Calculations on Fe2TiAl (P4/mmm) with r²SCAN yield a Fermi-level DOS projected onto Fe 3d orbitals (per eV per Fe atom) of 0.60, a Fermi-level DOS projected onto Ti 3d orbitals (per eV per Ti atom) of 0.35 and a Fermi-level DOS projected onto Al 3p orbitals (per eV per Al atom) of 0.21.

With G₀W₀@r2SCAN, we obtain for InAsS3 (No. 36) a computed G₀W₀ quasiparticle band gap of 1.54 eV.

Calculations on La5RhIn2 (Pbam) with r²SCAN yield an intraband plasma frequency of 1.92 eV, an rms electron group velocity at EF of 2.22 ×10⁵ m/s, a resistivity–mean free path product (ρλ) of 31.4 ×10⁻¹⁶ Ω m², a lowest free-carrier plasma energy of 1.89 eV, a maximum plasma energy ħω_p of 1.94 eV and a resistivity scaling figure of merit ρλ for the best axis of 30.4 ×10⁻¹⁶ Ω m².

Calculations on the (11-20) surface plane of ScRuGe (No. 189) (terminated by 2 Ru over 3 Ge and, on the other side, terminated by Ru over 2 Sc) with r²SCAN yield a mean E_surf of 2.12 J/m2 and a mean direction-averaged surface stress (tensile positive) of 0.8 N/m.

With RPA@r2SCAN, we obtain for ZrNbN (No. 129) a ΔHf of -1.19 eV per atom.

With r2SCAN with HSE06 band edges, we obtain for a manganese-on-tantalum substitution (Mn_Ta) in CaBi2Ta2O9 (No. 36) (in the growth that favours it most) (remark: further charges may be stable) a formation energy E_f of the defect with charge 0 for a Fermi level at the top of the valence band of 1.57 eV, a formation energy E_f of the defect with charge -1 for a Fermi level at the top of the valence band of 2.44 eV, a formation energy E_f of the defect with charge -2 for a Fermi level at the top of the valence band of 5.03 eV and a formation energy E_f of the defect with charge -3 for a Fermi level at the top of the valence band of 8.19 eV.

With optB88-vdW, we obtain for TaWMoRh (P4mm) a density of states within about 0.2 eV of the Fermi energy of 0.953 states/eV per atom and an average vF of 3.341 10⁵ m/s.

Calculations on Ni7Zn2Ga3 (No. 69) with r²SCAN yield an intraband plasma frequency of 4.84 eV, an rms electron group velocity at EF of 5.12 ×10⁵ m/s, a resistivity–mean free path product (ρλ) of 11.4 ×10⁻¹⁶ Ω m², a lowest free-carrier plasma energy of 3.66 eV, a maximum plasma energy ħω_p of 6.24 eV and a resistivity scaling figure of merit ρλ for the best axis of 7.38 ×10⁻¹⁶ Ω m².

With PBEsol, we obtain for RbAlPH (No. 186) a softest optical mode frequency at q = 0 (negative if unstable) of 62.76 cm-1, an average high-frequency dielectric constant of 5.546, a long-wavelength index of refraction (isotropic average) of 2.355 and a birefringence Δn (ne − no) of -0.366.

Calculations on O3-NaCoO2 (No. 166) (at 600 K) with r2SCAN+U yield a median speed of heat-carrying phonons along the highest-κ direction of 3.4 km/s and a κ-weighted median phonon lifetime for transport along the most conductive direction of 3.5 ps.

Calculations on the (101) surface plane of chalcopyrite MgGeP2 (terminated by a half-occupied layer of P over Mg) with r²SCAN yield a shift of the outer P atoms toward the vacuum, relative to the slab midplane of -0.39 angstrom.

With r2SCAN+U, we obtain for a neutral vacant strontium site (Va_Sr) in Sr2CoWO6 (No. 2) (Sr-rich) an E_f of 7.51 eV.

Calculations on Nd3AgSiS7 (No. 173) with HSE06 (remark: 4f levels left out) yield a computed smallest direct band-gap energy Eg,dir of 2.79 eV.

With r2SCAN+rVV10, we obtain for CdAs2 (No. 98) an average linear TEC at T = 1000 K of 8.6 ×10⁻⁶ K⁻¹ and an average linear TEC at T = 1300 K of 8.6 ×10⁻⁶ K⁻¹.

With r2SCAN+rVV10, we obtain for TeAt3 (No. 12) a convex hull distance ΔE_hull of 0.0 meV/atom, a mass per unit volume of 6.78 g/cc and a formation energy E_f calculated with spin–orbit coupling (SOC) of -0.012 eV per atom.

With r²SCAN, we obtain for a TiN/AlGaN2(10-10) Schottky contact a specific interface energy γi of 1.93 J/m2.

Calculations on Na2CoGeO4 (No. 31) with r2SCAN+U yield a computed band gap of 2.27 eV.

Calculations on K2CuBr2Cl (No. 63) with r2SCAN+rVV10 yield a ΔHf of -1.47 eV per atom.

With r²SCAN, we obtain for the (010) surface plane of Co2N (No. 58) (terminated by a half-occupied layer of N over Co) a shift of the outer N atoms toward the vacuum, relative to the slab midplane of -0.17 angstrom.

With r²SCAN, we obtain for Na3UTe4 (P2/c) a cell volume per atom of 32.4 A^3/atom.

With r²SCAN, we obtain for Y3C2 (No. 166) an a of 3.632 angstrom, a cell length c of 28.16 angstrom, a mass per unit volume of 4.500 g/cc, an average nearest-neighbor distance ⟨dNN⟩ of 2.435 angstrom, a minimum distance from C to its nearest neighbors of 2.385 angstrom and a maximum first-shell C–neighbour separation r_max of 2.635 angstrom.

Calculations on neutral interstitial oxygen (O_i) in Ti7CuAl6 (No. 10) (28-atom cell, from the pure elements) with OFR2 (remark: doubtful: it includes the strain energy of another functional's geometry) yield an E_f of -3.63 eV.

Calculations on LiAl2(OH)6Cl (No. 193) with r2SCAN+rVV10 yield a one-dimensional rms displacement of Li atoms at 298 K of 0.128 angstrom, a one-dimensional rms displacement of Al atoms at 298 K of 0.087 angstrom, a one-dimensional rms displacement of O atoms at 298 K of 0.097 angstrom, a one-dimensional rms displacement of H atoms at 298 K of 0.167 angstrom and a one-dimensional rms displacement of Cl atoms at 298 K of 0.156 angstrom.

Calculations on O on N's site in Ba2CaC6O6N6 (R-3) with r2SCAN with HSE06 band edges yield a ZPL (h⁺ capture at q = -1) of 4.17 eV, a reorganisation energy λ for hole capture by a centre of charge -1 of 1.81 eV, an average vibrational quantum for hole capture by a center of charge -1 of 88 meV, a classical barrier for nonradiative hole capture in charge state -1 of 0.77 eV, an Eem (radiative h⁺ capture, initial charge -1) of 2.36 eV and an emission FWHM at 300 K for hole capture in charge state -1 of 0.97 eV.